wurtzite zinc oxide [P63mc, hexagonal], under 12 GPa pressure / DFT-PBEsol / volumetric strain -6.734 %
ordered BeTe0.5S0.5 [P-4m2, tetragonal] / PET-OMAD-S (machine-learned potential) / mean atomic volume 18 Å³/atom
NiMnF4 [I41md, tetragonal] / DFT (r2SCAN) / crystal density 4.38 g/cc / energy above the lowest-energy combination of other phases 5 meV atom⁻¹ / atomization energy per atom 4.47 eV per atom
BaPtSi3 (110) [I4mm, tetragonal] / DFT (r2SCAN) / surface energy per unit area 0.8 J/m2
Li2TiWO6 [Pc, monoclinic] / DFT (r2SCAN) / magnetic moment per atom 0.0 Bohr magnetons per atom
cubic cadmium selenide [F-43m, cubic] / hybrid DFT (HSE06) / calculated lowest direct bandgap 1.227 eV [measured: band gap 1.7 eV (zincblende, 300 K)]
BaPdBi [P213, cubic] / a learned potential, which relaxed it where DFT didn't / volume of the structure optimised with an ML potential alone 31.26 Å³/atom / formation energy ΔEf predicted by a machine-learned interatomic potential (MLIP) for its own relaxed structure -0.756 eV per atom / ML-predicted energy above hull at the ML-relaxed geometry 81 meV atom⁻¹
Mn7TaO12 [Im-3, cubic], double counting: following, kelvin: 600 / PBEsol+DMFT at 600 K / DMFT magnetic-ion character of the band-edge states (lesser of the two edge values, 0 if there is no gap or a broad band defines it) 0.0 % / site-averaged persistent magnetic moment μ_Mn in DMFT 4.1 μB